We ran DFT (r2SCAN) on tetragonal SrAg9Zn2 in I41/amd and found that its E_hull is 11 meV per atom, its cohesive energy (E_coh) is 2.66 eV atom⁻¹, its D(E_F) is 0.27 per eV per atom, its γ_band is 7.6 mJ/(mol K²) and its crystallographic density D_x is 8.68 g cm⁻³.

When monoclinic WMoPt3 in C2/m is calculated with DFT (r2SCAN), the E_hull is 93 meV per atom, the cohesive energy (E_coh) is 6.38 eV atom⁻¹, the D(E_F) is 0.65 per eV per atom, the γ_band is 7.70 mJ/(mol K²), the crystallographic density D_x is 18.79 g cm⁻³ and the DFT+SOC formation energy is -0.240 eV atom⁻¹.

When Mg3TiAu4 in Pmmm is calculated with DFT (r2SCAN), the E_hull is 15 meV per atom, the cohesive energy (E_coh) is 3.50 eV atom⁻¹, the D(E_F) is 0.38 per eV per atom, the γ_band is 7.28 mJ/(mol K²), the crystallographic density D_x is 10.86 g cm⁻³ and the DFT+SOC formation energy is -0.578 eV atom⁻¹.

As measured, Ta2GaC (P63/mmc) has a density of 13.05 g/cm³ (theoretical density from lattice parameters). When Ta2GaC in R-3m is calculated with DFT (r2SCAN), the E_hull is 108 meV per atom, the cohesive energy (E_coh) is 7.06 eV atom⁻¹, the D(E_F) is 0.45 per eV per atom, the γ_band is 4.20 mJ/(mol K²), the crystallographic density D_x is 12.82 g cm⁻³ and the DFT+SOC formation energy is -0.471 eV atom⁻¹.

We ran DFT (r2SCAN) on orthorhombic Cr2SiB2 in Cmmm and found that its E_hull is 30 meV per atom, its cohesive energy (E_coh) is 5.13 eV atom⁻¹, its D(E_F) is 0.29 per eV per atom, its γ_band is 3.35 mJ/(mol K²) and its crystallographic density D_x is 5.84 g cm⁻³.

In the lab, Nb (Im-3m) shows a density of 8.6 g/cm³ (fibre). In the lab, Nb (bcc, Im-3m) shows a cohesive energy of 173 kcal/mol (heat of sublimation) and a Sommerfeld coefficient of 7.79 mJ/(mol K²). When Nb in Fddd is calculated with DFT (r2SCAN), the E_hull is 142 meV per atom, the cohesive energy (E_coh) is 6.29 eV atom⁻¹, the D(E_F) is 1.08 per eV per atom, the γ_band is 2.54 mJ/(mol K²) and the crystallographic density D_x is 8.41 g cm⁻³.

When triclinic YMg2Co in P-1 is calculated with DFT (r2SCAN), the E_hull is 80 meV per atom, the cohesive energy (E_coh) is 3.10 eV atom⁻¹, the D(E_F) is 0.64 per eV per atom, the γ_band is 6.00 mJ/(mol K²) and the crystallographic density D_x is 3.81 g cm⁻³.

We ran DFT (r2SCAN) on orthorhombic Co5Ge3 in Cmcm and found that its E_hull is 127 meV per atom, its cohesive energy (E_coh) is 4.36 eV atom⁻¹, its D(E_F) is 0.14 per eV per atom, its γ_band is 2.56 mJ/(mol K²) and its crystallographic density D_x is 8.64 g cm⁻³.

When orthorhombic YMgPt4Si2 in Amm2 is calculated with DFT (r2SCAN), the E_hull is 74 meV per atom, the cohesive energy (E_coh) is 5.73 eV atom⁻¹, the D(E_F) is 0.30 per eV per atom, the γ_band is 5.68 mJ/(mol K²), the crystallographic density D_x is 11.92 g cm⁻³ and the DFT+SOC formation energy is -0.963 eV atom⁻¹.

We ran DFT (r2SCAN) on monoclinic La4Co2In5 in P2/m and found that its E_hull is 167 meV per atom, its cohesive energy (E_coh) is 3.76 eV atom⁻¹, its D(E_F) is 0.65 per eV per atom, its γ_band is 16.8 mJ/(mol K²) and its crystallographic density D_x is 7.02 g cm⁻³.

We ran DFT (r2SCAN) on rhombohedral Na2AuZn3 in R-3m and found that its E_hull is 33 meV per atom, its cohesive energy (E_coh) is 1.86 eV atom⁻¹, its D(E_F) is 0.45 per eV per atom, its γ_band is 6.36 mJ/(mol K²), its crystallographic density D_x is 6.65 g cm⁻³ and its DFT+SOC formation energy is -0.194 eV atom⁻¹.

When tetragonal LaNiB4 in I4/mmm is calculated with DFT (r2SCAN), the E_hull is 28 meV per atom, the cohesive energy (E_coh) is 6.12 eV atom⁻¹, the D(E_F) is 0.39 per eV per atom, the γ_band is 5.52 mJ/(mol K²) and the crystallographic density D_x is 6.10 g cm⁻³.

When monoclinic FePd6Au3 in P21/m is calculated with DFT (r2SCAN), the E_hull is 6 meV per atom, the cohesive energy (E_coh) is 4.08 eV atom⁻¹, the D(E_F) is 0.54 per eV per atom, the γ_band is 12.8 mJ/(mol K²), the crystallographic density D_x is 13.77 g cm⁻³ and the DFT+SOC formation energy is -0.130 eV atom⁻¹.

We ran DFT (r2SCAN) on Ti6Pd7Al16 in Fm-3m and found that its E_hull is 16 meV per atom, its cohesive energy (E_coh) is 4.62 eV atom⁻¹, its D(E_F) is 0.27 per eV per atom, its γ_band is 18.9 mJ/(mol K²) and its crystallographic density D_x is 5.42 g cm⁻³.

When rhombohedral BaZnAl2 in R-3m is calculated with DFT (r2SCAN), the E_hull is 85 meV per atom, the cohesive energy (E_coh) is 2.88 eV atom⁻¹, the D(E_F) is 0.58 per eV per atom, the γ_band is 5.48 mJ/(mol K²) and the crystallographic density D_x is 4.07 g cm⁻³.

We ran DFT (r2SCAN) on Ni3Te2Se4 in C2/m and found that its E_hull is 24 meV per atom, its cohesive energy (E_coh) is 3.45 eV atom⁻¹, its D(E_F) is 0.35 per eV per atom, its γ_band is 7.29 mJ/(mol K²), its crystallographic density D_x is 7.03 g cm⁻³ and its DFT+SOC formation energy is -0.265 eV atom⁻¹.

We ran DFT (r2SCAN) on Au4In3Sn2Sb in P3m1 and found that its E_hull is 48 meV per atom, its cohesive energy (E_coh) is 3.17 eV atom⁻¹, its D(E_F) is 0.35 per eV per atom, its γ_band is 8.3 mJ/(mol K²), its crystallographic density D_x is 10.38 g cm⁻³ and its DFT+SOC formation energy is -0.183 eV atom⁻¹.

When rhombohedral Ca4Pt2Ag in R-3m is calculated with DFT (r2SCAN), the E_hull is 21 meV per atom, the cohesive energy (E_coh) is 3.94 eV atom⁻¹, the D(E_F) is 0.37 per eV per atom, the γ_band is 6.16 mJ/(mol K²), the crystallographic density D_x is 6.31 g cm⁻³ and the DFT+SOC formation energy is -0.687 eV atom⁻¹.

We ran DFT (r2SCAN) on tetragonal Fe2Rh5Zn in I4/mmm and found that its E_hull is 124 meV per atom, its cohesive energy (E_coh) is 4.90 eV atom⁻¹, its D(E_F) is 0.69 per eV per atom, its γ_band is 13.04 mJ/(mol K²) and its crystallographic density D_x is 10.69 g cm⁻³.

We ran DFT (r2SCAN) on tetragonal Pd2Pt5Cu in I4/mmm and found that its E_hull is 0.0 meV per atom, its cohesive energy (E_coh) is 5.16 eV atom⁻¹, its D(E_F) is 1.06 per eV per atom, its γ_band is 19.92 mJ/(mol K²), its crystallographic density D_x is 17.63 g cm⁻³ and its DFT+SOC formation energy is -0.088 eV atom⁻¹.

When orthorhombic Ca3Cu2Ge2 in Pbcm is calculated with DFT (r2SCAN), the E_hull is 25 meV per atom, the cohesive energy (E_coh) is 3.62 eV atom⁻¹, the D(E_F) is 0.09 per eV per atom, the γ_band is 1.40 mJ/(mol K²) and the crystallographic density D_x is 4.38 g cm⁻³.

We ran DFT (r2SCAN) on hexagonal Sc2Fe3Ge in P63/mmc and found that its E_hull is 44 meV per atom, its cohesive energy (E_coh) is 4.71 eV atom⁻¹, its D(E_F) is 0.18 per eV per atom, its γ_band is 2.58 mJ/(mol K²) and its crystallographic density D_x is 6.11 g cm⁻³.

When tetragonal Sr3Zn2 in P4/mbm is calculated with DFT (r2SCAN), the E_hull is 25 meV per atom, the cohesive energy (E_coh) is 1.80 eV atom⁻¹, the D(E_F) is 0.92 per eV per atom, the γ_band is 10.85 mJ/(mol K²) and the crystallographic density D_x is 3.72 g cm⁻³.

When monoclinic YbIn2O(BO3)2 in C2 is calculated with DFT (r2SCAN), the E_hull is 190 meV per atom, the cohesive energy (E_coh) is 5.59 eV atom⁻¹, the D(E_F) is 0.50 per eV per atom, the γ_band is 14.3 mJ/(mol K²), the crystallographic density D_x is 5.11 g cm⁻³ and the DFT+SOC formation energy is -2.336 eV atom⁻¹.